First-principles data

Compound, Symmetry, Theory, Wavelength of the reflectance dip [nm], dip reflectance [%]
SrAu4Al8Si, P4mm, r²SCAN, 580, 29